Computed values

r2SCAN + SOC run on Y2Bi2O7 in P21 finished: r2SCAN+SOC band gap = 1.65 eV
HSE run on MgCd3Hg2Te6 in P3m1 finished: calculated energy band gap = 0.87 eV
HSE run on Nb5Cr in P4/mmm finished: density of states within about 0.2 eV of the Fermi energy = 0.982 states/eV per atom
HSE06 + SOC run on AlGaP (Al fraction 0.3125)/AlGaP (Al fraction 0.625) interface, strained to GaP (001) finished: CBO (Al0.625Ga0.375P relative to Al0.3125Ga0.6875P) = -0.195 eV, VBO (Al0.3125Ga0.6875P relative to Al0.625Ga0.375P) = 0.183 eV, calculated bandgap of Al0.3125Ga0.6875P = 2.218 eV, calculated bandgap of Al0.625Ga0.375P = 2.206 eV